Computed values

At the r2SCAN+rVV10 level, Bi$_2$SnSe$_2$Te$_2$ [R3m] (+1.6% equibiaxial strain in (0001), other strain components zero) shows a lowest optical phonon frequency at Γ (imaginary shown as negative) of 26.81 1/cm.
At the r²SCAN level, InSnNi$_2$ [P4/mmm] shows a lowest optical phonon frequency at Γ (imaginary shown as negative) of 42.16 1/cm.
According to r²SCAN, B$_4$PAsSb$_2$ [R3m] ([11-20] axis strained by +1%, remaining dimensions unchanged) has a lowest optical phonon frequency at Γ (imaginary shown as negative) of 82.41 1/cm.
According to r²SCAN, InGaPSb [Pmm2] has a lowest optical phonon frequency at Γ (imaginary shown as negative) of 32.44 1/cm.
According to rVV10, PtSnTiSe$_6$ [P3m1] ((0001) plane strained biaxially by +2.4%) has a lowest optical phonon frequency at Γ (imaginary shown as negative) of 22.79 1/cm.
At the GGA-PBEsol level, IrLaCa$_2$Ba [P4/mmm] shows a lowest optical phonon frequency at Γ (imaginary shown as negative) of 41.41 1/cm.
At the rVV10 level, HgMg$_2$I$_6$ [C2/m] shows a lowest optical phonon frequency at Γ (imaginary shown as negative) of 27.49 1/cm.
According to r²SCAN, PtCaGe [Imm2] has a lowest optical phonon frequency at Γ (imaginary shown as negative) of 75.80 1/cm.
According to GGA-PBEsol, WSi$_2$ [P6$_4$22] (in the unit cell of MnSi$_2$) has a lowest optical phonon frequency at Γ (imaginary shown as negative) of 168.5 1/cm.
According to r²SCAN, KMg4Bi3 [R-3m] has a lowest optical phonon frequency at Γ (imaginary shown as negative) of 37.72 1/cm.
According to rev-vdW-DF2, ordered HfS$_{1.5}$Te$_{0.5}$ [P3m1] has a lowest optical phonon frequency at Γ (imaginary shown as negative) of 18.87 1/cm.
At the r²SCAN level, Ga$_2$FeSe$_4$ [P-42m] (remark: not the ground state; doubtful) shows a lowest optical phonon frequency at Γ (imaginary shown as negative) of 76.08 1/cm.
According to EAM (force field), Al$_2$CuPt$_2$ [P3m1] has a lowest optical phonon frequency at Γ (imaginary shown as negative) of 50.08 1/cm.
At the r²SCAN level, InNi$_5$Co$_4$ [P4/mmm] shows a lowest optical phonon frequency at Γ (imaginary shown as negative) of 66.59 1/cm.
According to r²SCAN, Cd$_5$S$_2$Se$_2$Te [Imm2] has a lowest optical phonon frequency at Γ (imaginary shown as negative) of 30.14 1/cm, an average lattice thermal conductivity at 300 K of 4.226 W m⁻¹ K⁻¹ and an orientation-averaged phonon thermal conductivity at 300 K for isotopically pure material of 4.291 W m⁻¹ K⁻¹.
At the SevenNet-0 (machine-learned potential) level, In$_4$GaP$_4$Bi [R3m] shows a lowest optical phonon frequency at Γ (imaginary shown as negative) of 27.91 1/cm.